Compound	Space group	Method	Remark	Result
tetragonal beryllium silver titanium oxide (BeAg2TiO4)	I-42m	PBEsol+U	-	unit cell volume 191.1 Å³; number of atoms in the cell 16
beta-chromium phosphate	-	PBEsol	not the ground state	unit cell volume 245.8 Å³; number of atoms in the cell 24
tetragonal BaNbO6PbTi	I4/mmm	r2SCAN	-	unit cell volume 523.1 Å³; number of atoms in the cell 40; volume per atom 13.08 Å³
orthorhombic Er-Hf-Zr compound ErHf2Zr	Pmm2	SevenNet-0 (machine-learned potential)	-	unit cell volume (Z = 1) 97.20 Å³
orthorhombic AsCd2N3	Cmc21	MACE-MPA-0 (machine-learned potential)	-	unit cell volume (24 atoms) 354.8 Å³
orthorhombic Ta-Rh compound TaRh	Pmma	r2SCAN	-	unit cell volume (12 atoms) 187.5 Å³
LiInSi	F-43m	AM05	-	unit cell volume (12 atoms) 241.6 Å³
hexagonal tantalum tungsten platinum selenide (Ta2WPtSe8)	P-6m2	rev-vdW-DF2	-	unit cell volume 256.6 Å³; number of atoms in the cell 12; volume per atom 21.39 Å³
tetragonal Ge2MgP4Zn	I-4	r2SCAN	-	unit cell volume 336.0 Å³; number of atoms in the cell 16
HfTe3	Cmcm	rev-vdW-DF2	-	unit cell volume 465.8 Å³; number of formula units Z 4; volume per atom 29.11 Å³
orthorhombic osmium arsenide (OsAs4)	C2221	PET-OMat-S (machine-learned potential)	-	unit cell volume (20 atoms) 393.5 Å³
hexagonal Ta-W-Co compound TaWCo6	P-6m2	PET-OMat-S (machine-learned potential)	-	unit cell volume (8 atoms) 94.00 Å³; volume per atom 11.75 Å³
tetragonal barium hafnium niobium oxide (Ba2HfNbO6)	P4/mmm	AM05	-	unit cell volume 140.5 Å³; number of atoms in the cell 10
MnCo	Pm-3m	HSE06	doubtful	unit cell volume 28.34 Å³; number of atoms in the cell 2
orthorhombic RuSi (ruthenium monosilicide)	Pnma	r²SCAN+SOC	-	unit cell volume 107.4 Å³; number of atoms in the cell 8
monoclinic C6H19N4O7P	P21	r²SCAN+rVV10	-	unit cell volume 592.0 Å³; number of formula units Z 2; volume per atom 8.000 Å³
Sc3CuZn3Si2	P-62m	r2SCAN	-	unit cell volume 145.9 Å³; number of atoms in the cell 9
monoclinic calcium magnesium bismuth iodide (Ca15MgBi8I8)	Pc	r²SCAN+rVV10	-	unit cell volume (Z = 2) 2207 Å³; volume per atom 34.49 Å³
tetragonal potassium manganese gallium arsenide (KMnGa2As)	P4/nmm	PBE	-	unit cell volume (10 atoms) 218.1 Å³
CoNi2SO6	R3	SevenNet-l3i5 (machine-learned potential)	-	unit cell volume (hexagonal axes, 30 atoms) 291.1 Å³
trigonal As2CaO6	P-31m	r²SCAN+rVV10	-	unit cell volume (Z = 1) 102.3 Å³
monoclinic barium copper manganese selenide (BaCuMnSe3)	P21/m	SevenNet-0 (machine-learned potential)	-	unit cell volume (Z = 2) 292.0 Å³
orthorhombic barium copper titanium sulfide (BaCu2TiS4)	I222	r2SCAN	-	unit cell volume 369.4 Å³; number of formula units Z 2
orthorhombic titanium molybdenum carbide (Ti3MoC3)	Cmcm	r2SCAN	-	unit cell volume (Z = 4) 315.0 Å³
monoclinic magnesium vanadium oxide (MgV4O10)	P21	r²SCAN+U	-	unit cell volume (Z = 2) 383.1 Å³; volume per atom 12.77 Å³
Na3LiCu4S4	C2/m	r2SCAN	-	unit cell volume 408.2 Å³; number of formula units Z 2
rhombohedral lithium iron tin oxide (LiFeSn2O6)	R3	PBEsol	not the ground state	unit cell volume (hexagonal axes, Z = 3) 335.1 Å³
tetragonal TiTe2 (titanium ditelluride)	I4/mmm	SCAN+rVV10	-	unit cell volume (12 atoms) 300.8 Å³
rhombohedral lutetium indium nitride (LuInN2)	R-3m	r2SCAN	-	unit cell volume (hexagonal axes, Z = 3) 155.8 Å³
BaSrZr2O6	P4/mmm	MACE-MPA-0 (machine-learned potential)	-	unit cell volume 151.0 Å³; number of formula units Z 1
orthorhombic Nb-V-Ir-Au compound Nb5VIrAu	Pmm2	SOGGA	-	unit cell volume 130.5 Å³; number of formula units Z 1
cubic In-Li-Sn compound InLiSn	F-43m	WC	-	unit cell volume 268.5 Å³; number of atoms in the cell 12